Computed values

Crystal & Symmetry & Method & Formation enthalpy [eV per atom] & expt. \\
\hline
BaSnF6 & R-3m, rhombohedral & SevenNet-l3i5 (machine-learned potential) & -3.13 & - \\
CsSbTe2 & R3m, rhombohedral & OFR2 & -0.56 & - \\
MgSe & P4_2/mnm, tetragonal & r²SCAN+rVV10 & -1.42 & MgSe (phase not stated): formation enthalpy = -65.2 kcal/mol, or -1.41 eV/atom (298 K) \\
CdSO3-II & - & r²SCAN & -1.35 & - \\
Ba8P3N & C222, orthorhombic & r²SCAN+rVV10 & -0.89 & - \\
Cs3NiF7 & P4/mbm, tetragonal & r²SCAN+U & -2.51 & - \\
Rb2SrP2O6 & C2/m, monoclinic & r²SCAN & -2.63 & - \\
Pt31GeS32 & Imm2, orthorhombic & r²SCANh & -0.60 & - \\
ZrRhNiGa & F-43m & r²SCAN & -0.68 & - \\
C8H9BrN2O & P21 & r²SCAN+rVV10 & -0.13 & - \\
Zn2SiO4 & Pnma, orthorhombic & r²SCAN & -2.20 & Zn2SiO4 (trigonal, R-3): formation enthalpy = -1642 kJ/mol \\
BaPb(BO3)2 & R-3, rhombohedral & r²SCAN & -2.32 & - \\
Au3TlTiS4 & P-43m, cubic & PET-OMat-S (machine-learned potential) & -0.44 & - \\
CaAg5Ga7 & Imm2 & r²SCAN & -0.10 & - \\
HfV2Rh9 & P-3m1 & r²SCAN+SOC & -0.53 & - \\
MnIrCoPb & F-43m & MS0 & 0.02 & - \\